DFT results

We ran r²SCAN+U on cubic Co4Cu3O12 (Im-3, No. 204) and found that its calculated band gap of the insulating spin channel is 0.93 eV. We ran DFT-r2SCAN on cubic Pd2CsF6 (Fd-3m, No. 227) and found that its calculated band gap of the insulating spin channel is 1.80 eV. When monoclinic CoCuNaO4 (P2/m, No. 10) is calculated with r²SCAN+U, the calculated band gap of the insulating spin channel is 0.48 eV.